First-principles data

When tetragonal Ba3ZrSn2O9 (P4/mmm) is calculated with r²SCAN, the cell volume V (15 atoms) is 215.5 Å³.
When tetragonal MnFePd14 (P4/mmm) is calculated with r²SCAN, the cell volume V is 236.5 Å³, the number of atoms in the cell is 16 and the volume per atom is 14.78 Å³.
We ran MEAM (force field) on rhombohedral Mn2Fe2Co (R-3m) and found that its cell volume V (hexagonal axes, Z = 3) is 178.6 Å³.
We ran HSE on orthorhombic Ga4Al2P4S3 (Cmc21) and found that its cell volume V (52 atoms) is 1110 Å³.
We ran r2SCAN+rVV10 on rhombohedral CaC4 (R-3m) and found that its cell volume V (hexagonal axes, 45 atoms) is 579.1 Å³ and its volume per atom is 12.87 Å³.
When orthorhombic ScCdGaAl (Pmmm) is calculated with AM05, the cell volume V is 71.99 Å³, the number of atoms in the cell is 4 and the volume per atom is 18.00 Å³.
We ran r2SCAN+rVV10 on PtPbF6 (R-3) and found that its cell volume V (hexagonal axes, Z = 3) is 359.9 Å³.
When Hf2InC MAX phase (P63/mmc) is calculated with GGA-PBEsol, the cell volume V is 137.6 Å³ and the number of formula units Z is 2.
When Na3Ca3P2Sb (P-62m) is calculated with r²SCAN, the cell volume V (9 atoms) is 221.2 Å³.
When orthorhombic WSSe (Imm2) is calculated with PET-MAD-S 1.6+D3(BJ) (machine-learned potential), the cell volume V is 465.0 Å³ and the number of formula units Z is 8.
We ran r²SCAN on rhombohedral CuTi4S8 (R-3m) and found that its cell volume V (hexagonal axes) is 728.5 Å³ and its number of formula units Z is 3.
When cubic Ta4C3O (Pm-3m) is calculated with r²SCAN, the cell volume V is 88.73 Å³ and the number of atoms in the cell is 8.
We ran GGA-PBEsol on rhombohedral PSb (R3m) and found that its cell volume V (hexagonal axes, Z = 3) is 134.5 Å³.
When tetragonal Li2O (P42/mnm) is calculated with r²SCAN, the cell volume V (Z = 2) is 56.15 Å³.
When monoclinic Sc5InN6 (C2/m) is calculated with PET-OMat-S (machine-learned potential), the cell volume V (24 atoms) is 282.5 Å³ and the volume per atom is 11.77 Å³.
We ran LDA on tetragonal ordered RuAl0.5Ga0.5 (P4/mmm) and found that its cell volume V is 51.94 Å³ and its number of atoms in the cell is 4.